* TiNb$_{4}$Ru$_{5}$ [P4/mmm, no. 123]: DFT-PBEsol cell volume V 151.6 Å³, number of formula units Z 1